HfTaN2 (P-3m1) was studied in DFT-LDA, where its cell volume per atom equals 10.8 Å³/atom.